{"formula": "rhombohedral Li4W3O8", "sg": "R3m", "xc": "GGA-PBEsol", "calculated band gap [eV]": 1.6}
{"formula": "monoclinic LiPtCl4", "sg": "C2/c", "xc": "HSE06", "calculated least direct gap [eV]": 2.05}
{"formula": "Fe2CoIr9", "sg": "P4/mmm", "xc": "r²SCAN", "bulk modulus [GPa]": 310}
{"formula": "tetragonal InGaP2(100) [zincblende (110)]/tetragonal Ga2AsP(112) [zincblende (110)] heterointerface, lattice match 4", "xc": "r2SCAN+rVV10 with HSE06 band edges", "remark": "not checked against measurements", "valence offset (film less substrate) [eV]": -0.18, "conduction offset (film less substrate) [eV]": -0.16}
{"formula": "monoclinic HgGe(PO4)2", "sg": "C2/m", "xc": "r²SCAN", "electrons per atom (filled shells, Hg 5d)": 9.8, "band centre from the valence band top (filled shells, Hg 5d) [eV]": -4.89, "electrons per atom (filled shells, Ge 4s)": 0.6, "band centre from the valence band top (filled shells, Ge 4s) [eV]": -10.01, "electrons per atom (filled shells, Ge 4p)": 1.0, "band centre from the valence band top (filled shells, Ge 4p) [eV]": -6.90}
{"formula": "orthorhombic Nd2Pt3Sn5", "sg": "Cmc2_1", "xc": "r2SCAN with the coupling to phonons", "Sommerfeld coefficient γ in r2SCAN [mJ/(mol K²)]": 9.43}
{"formula": "orthorhombic cobalt monoboride", "sg": "Pnma", "xc": "vdW-DF3-opt2", "net moment [μB/atom]": 0.0}
{"formula": "monoclinic C16H14Br2N2", "sg": "P2_1/c", "xc": "HSE06", "calculated least direct gap [eV]": 4.06, "calculated band gap with spin-orbit coupling [eV]": 4.05}
{"formula": "cubic Rh2CuAl", "sg": "Fm-3m", "xc": "r²SCAN", "states at the Fermi level [per eV per atom]": 0.81}
{"formula": "AgAlTe2", "sg": "I-42d", "case": "electrons", "xc": "r2SCAN + SOC", "highest power factor over relaxation time (with a coefficient of at least 100 microvolt per K, 300 K) [×10¹⁰ W/(m K² s)]": 1.5}
{"formula": "PaHTe2", "sg": "R3m", "xc": "r²SCAN", "r2SCAN gap without the coupling [eV]": 0.99}
{"formula": "Ba2Pd(PO4)2", "sg": "C2/m", "case": "(20-1) surface, ending in Ba over O", "xc": "r²SCAN", "filled surface states above valence top [eV]": 0.18, "tensile surface stress averaged over directions [N/m]": -0.2}
{"formula": "monoclinic hafnium(IV) oxide", "sg": "P2_1/c", "case": "nearest-neighbor Ca(Hf)–N(O) pair", "xc": "r²SCAN", "remark": "the host may rearrange around Ca_Hf–N_O(+4); Ca_Hf–N_O(+4) may not be converged; the host may rearrange around Ca_Hf(0)", "binding energy (positive if they attract) (Ca_Hf(0) + N_O(+4) → Ca_Hf–N_O(+4)) [eV]": 1.80}
{"formula": "triclinic Mn7Fe16O32", "sg": "P-1", "xc": "r2SCAN+U", "energy of formation [eV/atom]": -1.8}
{"formula": "rhombohedral Ag2GaAl2", "sg": "R-3m", "xc": "r²SCAN", "colour CIELAB (L*)": 92, "colour CIELAB (a*)": 0.00, "colour CIELAB (b*)": -1, "colour CIELAB (C*)": 1}
{"formula": "tetragonal V2Pt9Au", "sg": "P4/mmm", "xc": "r²SCAN", "plasma frequency [eV]": 3.98, "rms Fermi velocity [×10⁵ m/s]": 3.00, "resistivity times mean free path [×10⁻¹⁶ Ω m²]": 10.5, "lowest plasma frequency [eV]": 2.09, "highest plasma frequency [eV]": 4.65, "resistivity times mean free path along best axis [×10⁻¹⁶ Ω m²]": 7.99}
{"formula": "Ag2AsOF5", "sg": "Imm2", "xc": "AM05", "calculated smallest direct gap [eV]": 1.176}
{"formula": "Na2RuOsO6", "sg": "P21/c", "xc": "r²SCAN", "energy above hull [meV/atom]": 7, "cohesive energy [eV/atom]": 4.78, "density [g/cm³]": 6.72, "formation energy with spin-orbit coupling [eV/atom]": -1.425}
{"formula": "CaAu2Ge2", "sg": "I4/mmm", "xc": "r²SCAN", "nearest neighbours (Au–Ge) [Å]": 2.69, "nearest neighbours (Ca–Au) [Å]": 3.21}
{"formula": "tetragonal Ni(dca)2", "sg": "P4_2/mnm", "xc": "r²SCAN", "other spins edge below the valence band top [eV]": 0.46, "other spins edge above the conduction band bottom [eV]": 2.30}
{"formula": "LiEuCu2F8", "sg": "I422", "xc": "r²SCAN", "effective density of valence states at 300 K [per cm³]": 6.4e+20, "distance to the next valence band of its spin [eV]": 0.01, "distance to the valence top of the other spin [eV]": 0.17}
{"formula": "InSbS4", "sg": "Imma", "case": "at 600 K", "xc": "r²SCAN", "median free path (heat carriers) [nm]": 33, "median speed (heat carriers) [km/s]": 2.3, "median lifetime (heat carriers) [ps]": 13}
{"formula": "CaCoTeO6", "sg": "C2", "xc": "r2SCAN+U", "rms displacement at 298 K (Te, a) [Å]": 0.055, "rms displacement at 298 K (Te, b) [Å]": 0.055, "rms displacement at 298 K (Te, c) [Å]": 0.070, "rms displacement at 298 K (O, a) [Å]": 0.080, "rms displacement at 298 K (O, b) [Å]": 0.079, "rms displacement at 298 K (O, c) [Å]": 0.087}
{"formula": "tetragonal CaCo2Si2", "sg": "I4/mmm", "case": "+2.4% biaxial strain in the (001) plane", "xc": "LDA", "volume [Å³/atom]": 15}
{"formula": "monoclinic Sr2MnWO6", "sg": "C2/m", "xc": "r2SCAN + SOC", "magnetic anisotropy energy [meV per magnetic atom]": 0.011}
{"formula": "ScFe4Ru", "sg": "F-43m", "xc": "r²SCAN", "remark": "metallic, and in good metals electrons carry most of the heat", "bulk over shear modulus": 1.97, "longitudinal sound speed [km/s]": 6.24, "transverse sound speed [km/s]": 3.43, "mean sound speed [km/s]": 3.83, "Debye temperature [K]": 477, "minimum lattice thermal conductivity [W/(m K)]": 1.3}
{"formula": "monoclinic Hf4NiCuP2", "sg": "Pm", "xc": "r²SCAN", "remark": "metallic, and in good metals electrons carry most of the heat", "bulk over shear modulus": 1.65, "longitudinal sound speed [km/s]": 5.18, "transverse sound speed [km/s]": 3.00, "mean sound speed [km/s]": 3.33, "Debye temperature [K]": 391, "minimum lattice thermal conductivity [W/(m K)]": 0.97}
{"formula": "cubic MgPd(111)/orthorhombic Cu2CdSiSe4(010) interface", "xc": "r2SCAN+rVV10 with HSE06 band edges", "remark": "this method failed a lab check: a barrier's change between two metals on one substrate", "electron barrier [eV]": 0.544, "hole barrier [eV]": 1.03}
{"formula": "trigonal Sc2CH2", "sg": "P-3m1", "case": "+0.5% biaxial strain in the (0001) plane", "xc": "rMS-RPBEl", "density of states within about 0.2 eV of the Fermi level [states/eV per atom]": 0.118, "energy relative to the unstrained cell [meV/atom]": 0.374, "mean in-plane stress, positive in tension [GPa]": 1.355}
{"formula": "melt-quenched amorphous GeTeSe (atomic ratio Ge:Te:Se = 31:37:32)", "xc": "r²SCAN", "remark": "a learned potential made the glass", "static dielectric constant": 18.107}
{"formula": "Bi2OS2", "sg": "P4/nmm", "case": "Pb on Bi's site, site 2c at 0.25 0.25 0.63, in the growth that favours it most", "xc": "r2SCAN+rVV10 with HSE06 band edges", "remark": "further charges may be stable", "formation energy with Fermi level at valence band top (charge +1) [eV]": 1.29, "formation energy with Fermi level at valence band top (charge 0) [eV]": 1.06, "formation energy with Fermi level at valence band top (charge -1) [eV]": 1.08}
{"formula": "orthorhombic YPS", "sg": "Pnma", "xc": "HSE06", "calculated band gap [eV]": 0.9}